CaGa2S2Te2 (C2) by HSE06 -> conventional cell volume 410.5 Å³, number of formula units Z 2
tetragonal HfNbCN (#123) by PBEsol -> conventional cell volume 44.82 Å³, number of formula units Z 1
Al3B2P5 (Imm2) by AM05 -> unit-cell volume (Z = 2) 330.0 Å³
Co2Si (Pnma) by rev-vdW-DF2 -> cell volume V 125.9 Å³, number of atoms in the cell 12
monoclinic Li₂Ni₃O₆ (#12) by r²SCAN -> volume of the conventional unit cell 197.6 Å³, number of formula units Z 2, volume per atom 8.980 Å³
Pb2SSe (R-3m) by r²SCAN -> cell volume V (hexagonal axes, 12 atoms) 336.4 Å³
Zn2GeTe4 (I-42m) by HSE06+D3 -> unit cell volume 406.0 Å³, number of formula units Z 2
TaW2S2Se4 (P3m1) by HSE06+D3(BJ) -> volume of the conventional unit cell 172.9 Å³, number of atoms in the cell 9
tetragonal Co₅RuCu (#107) by PBEsol -> cell volume V (14 atoms) 153.3 Å³
hexagonal Mg₂RuIn (#194) by r²SCAN -> volume of the conventional unit cell (Z = 2) 154.5 Å³
cubic Ni₆CuAl (#225) by r²SCAN -> conventional cell volume 346.9 Å³, number of atoms in the cell 32, volume per atom 10.84 Å³
Sr3Ca3SnS8 (R-3m) by r²SCAN -> volume of the unit cell (hexagonal axes) 1185 Å³, number of formula units Z 3, volume per atom 26.33 Å³
cubic La₃ScO (#221) by HSE06 -> volume of the conventional unit cell (5 atoms) 135.0 Å³
orthorhombic Mg₃(BO₃)₂ (trimagnesium diborate) (#58) by r2SCAN+D4 -> unit cell volume 202.4 Å³, number of atoms in the cell 22, volume per atom 9.200 Å³
triclinic TaSbO₄ (#2) by r²SCAN -> volume of the unit cell (24 atoms) 332.4 Å³
hexagonal LaNiSb (#194) by BEEF-vdW -> cell volume V (12 atoms) 290.5 Å³, volume per atom 24.21 Å³
tetragonal Zr₂Ni₂AlSb (#122) by r²SCAN -> unit cell volume 437.0 Å³, number of formula units Z 4
tetragonal NdCo₉Ge₂ (#141) by PBE -> cell volume 620.2 Å³, number of formula units Z 4
trigonal SrPbTeO₆ (#149) by r²SCAN -> unit cell volume 137.5 Å³, number of formula units Z 1, volume per atom 15.28 Å³
tetragonal CaAuCuSi₂ (#119) by SOGGA11 -> volume of the conventional unit cell 184.3 Å³, number of atoms in the cell 10
trigonal VAlBi (#151) by LDA (remark: doubtful) -> volume of the conventional unit cell 158.4 Å³, number of atoms in the cell 9
orthorhombic Co₆B (#59) by r²SCAN -> cell volume (Z = 4) 282.5 Å³
orthorhombic CaB₂C₆ (#42) by r²SCAN -> volume of the unit cell 411.1 Å³, number of formula units Z 4
triclinic As₁₆S₁₇ (#1) by r2SCAN+rVV10 -> conventional cell volume (33 atoms) 855.7 Å³